According to r2SCAN, Sc$_{4}$AuCSb (Cmcm) has a V$_{zz}$ at the C nucleus of 0.60 ×10²¹ V/m², an EFG asymmetry (C) of 0.45, a V$_{zz}$ at the Sb nucleus of -8.36 ×10²¹ V/m², an EFG asymmetry (Sb) of 0.03, an unsigned quadrupole coupling constant (QCC) of Sb of 110 MHz and a frequency of the uppermost Sb NQR line of 32.9 MHz.